Simulation summary

formula, space group, theory, result
O5SiV2, "Fddd, orthorhombic", r2SCAN+U, net moment 0.00 μB/formula unit
Bi3In4Sb, "P-43m, cubic", r2SCAN+rVV10, net moment per formula unit 0.00 μB
CsO3Ru, "Pbcm, orthorhombic", DFT (r2SCAN), net moment per formula unit 1.0 μB
MnPdGa2, P4/mmm, DFT (r2SCAN), magnetic moment 0.00 μB per formula unit
Cd3Dy, "I4/mmm, tetragonal", DFT (PBEsol), net magnetic moment 0.00 μB per formula unit
Be3CoN3, "P63/mmc, hexagonal", DFT (r2SCAN), total spin moment per formula unit 0.00 μB
AlMgPt6, "Fm-3m, cubic", DFT (r2SCAN), total magnetic moment 0.00 μB/formula unit
O6ScV2, "Cm, monoclinic", r2SCANh, magnetic moment 0.00 μB/formula unit